Calculated properties

Ga2RhMg3 [#71], +2% uniaxial strain along [100], other dimensions held by MACE-MPA-0 (machine-learned potential) (remark: doubtful: it relaxed to a cell whose proportions differ from the given one's by over 8%) -> strain energy Es 2.109 meV per atom, stress along the uniaxial loading direction (positive for tension) 1.769 GPa
Zn4Li10O9 [#137], +1% biaxial strain in the (001) plane by PET-OMat-S (machine-learned potential) -> strain energy Es 1.114 meV per atom, average of the two in-plane principal stresses (tension taken as positive) 1.798 GPa
rock salt zinc oxide, +1.8% shear strain between [110] and [001] by rigid-ion Morse (force field) -> strain energy Es 1.131 meV per atom, shear stress τ 2.224 GPa
B3 beryllium selenide, +2.4% biaxial strain in the (111) plane by SevenNet-l3i5 (machine-learned potential) -> strain energy Es 10.36 meV per atom, average of the two in-plane principal stresses (tension taken as positive) 3.835 GPa